the bands' velocities (r2SCAN, with PBEsol's spin-orbit correction) run on BiSc4Te3 (P-6m2), spin-orbit: if heavy finished: plasma energy in r2SCAN = 2.77 eV